DFT results

Ba4Pt2HfTiO12 in R3m was studied in r²SCAN+rVV10, where its conventional cell volume (hexagonal axes) equals 848.4 Å³ and its number of formula units Z equals 3.

Within r2SCAN meta-GGA, vanadium nitride (V8N) in #136 is found to have a unit cell volume (Z = 2) of 222.8 Å³.